Simulation summary

| Compound | Symmetry | System | Functional | Remark | Result |
|---|---|---|---|---|---|
| barium hexafluorostannate (BaSnF6) | Fm-3m | +0.8% (001) biaxial strain | DD-r²SCANH+SOC | - | calculated smallest direct gap 12.84 eV |
| Cu2TiO4 | C2/c | - | r2SCAN | - | magnetic moment 0.00 μB per atom |
| C16H18 | C2/c | - | r²SCAN+rVV10 | - | calculated band gap 4.31 eV |
| Ag3Te2 | P4mm | - | SevenNet-0 (machine-learned potential) | - | bulk modulus 43 GPa |
| Ca3Ni2Ge7 | Cmmm | - | r2SCAN | - | reflectance (450 nm) 48 %; reflectance (550 nm) 52 %; reflectance (633 nm) 60 %; reflectance (650 nm) 61 % |
| pentavanadium trisilicide (V5Si3) | I4/mcm | - | r²SCANh | - | magnetic moment 0.00 μB per atom |
| Ni2PdCuSn4 | P-3m1 | - | AM05 | - | density of states within about 0.2 eV of the Fermi level 0.497 states/eV per atom |
| TbPtSi | Pnma | - | r2SCAN | - | states at the Fermi level per eV per atom of its element (Tb 5d) 0.49; states at the Fermi level per eV per atom of its element (Pt 5d) 0.25; states at the Fermi level per eV per atom of its element (Si 3p) 0.38 |
| Ta3WRu2 | P4/mmm | - | r2SCAN | - | states at the Fermi level per eV per atom of its element (Ta 5d) 0.47; states at the Fermi level per eV per atom of its element (W 5d) 0.22; states at the Fermi level per eV per atom of its element (Ru 4d) 0.68 |
| Cd2MnTe3 | P3m1 | - | r²SCAN+rVV10 | - | largest atomic moment 4.38 μB; magnetisation 0.00 T; lead of parallel spins over the best other order -45 meV per magnetic atom |
| B8O | Cm | - | r2SCAN | - | mean Bader charge (B) 0.21 e; mean Bader charge (O) -1.67 e |
| amorphous Al2SiO5 | - | interstitial N | HSE06 | this method missed its lab check; a learned potential made the glass; HSE06 spreads holes too much in silica | standard deviation over sites of the vertical level above valence band (charge +1 to 0) 0.60 eV; standard deviation over sites of the vertical level above valence band (charge 0 to -1) 0.40 eV; standard deviation over sites of the vertical level above valence band (charge -1 to 0) 0.36 eV |
| ZnAl2 | I4/mmm | - | r2SCAN | - | quadrupole coupling size (Al) 0.639 MHz; highest NQR line (Al) 0.192 MHz |
| In5Ga3Te4Se4 | Pm | - | TASK | - | calculated widest gap near the Fermi level 1.278 eV; calculated gap between filled and empty levels 1.278 eV |
| Ba(NO3)Cl | Pnma | chlorine-on-oxygen antisite defect, Wyckoff 8d, x = 0.07, y = 0.55, z = 0.35 | r²SCAN with HSE06 band edges | further charges may be stable | emission width at 300 K (hole capture at charge -1) 0.77 eV |
| Y2Sc3Ge4 | Pnma | - | r2SCAN | - | field gradient Vzz (Y) -1.94 ×10²¹ V/m²; field gradient's asymmetry (Y) 0.72 |